Computed values

MS-B86bl gives PbCrF₆ in R3̄ an average DOS within approximately ±0.2 eV of the Fermi level of 0.787 states/eV per atom, a degree of spin polarisation around EF of 100 % and a largest local magnetic moment (spin contribution) of 2.028 μB.
DFT-LDA predicts that the (11-20) surface of Hf2ZrNbN4 in R-3m (6.3 Å film) has an average DOS within approximately ±0.2 eV of the Fermi level of 0.483 states/eV per atom.
WC predicts that Ta₂Rh₂GaAl in P6̄m2 has an average DOS within approximately ±0.2 eV of the Fermi level of 0.527 states/eV per atom.
HSE06 hybrid DFT predicts that a slab model of the (112̄0) surface of Sc₄Pt₂CuZn (roughly 9 Å in thickness, a {110} face of the cubic parent, outermost copper substituted with nickel) has an average DOS within approximately ±0.2 eV of the Fermi level of 0.595 states/eV per atom.
v2-sregTM predicts that a slab model of the (110) surface of ThSe (thickness ≈ 10 Å) has an average DOS within approximately ±0.2 eV of the Fermi level of 1.255 states/eV per atom.
DFT (PBEsol) predicts that TaNbMoNi in F4̄3m (keeping the TaNbMoRh lattice) has an average DOS within approximately ±0.2 eV of the Fermi level of 1.167 states/eV per atom, a mean magnitude of the group velocity on the Fermi surface of 3.062 10⁵ m/s, a largest local magnetic moment (spin contribution) of 0.000 μB, a Drude ħω_p (rms average over x, y and z) of 5.377 eV and a direction-averaged resistivity scaling figure of merit (ρ0λ) of 6.677 10⁻¹⁶ Ω m².
HLE17 predicts that Fe₂IrAl₃ in P4/mmm has an average DOS within approximately ±0.2 eV of the Fermi level of 0.673 states/eV per atom, a degree of spin polarisation around EF of -49.89 % and a largest local magnetic moment (spin contribution) of 1.975 μB.
r2SCAN meta-GGA predicts that V2Pt3 in Immm (at 3 GPa) has an average DOS within approximately ±0.2 eV of the Fermi level of 0.783 states/eV per atom.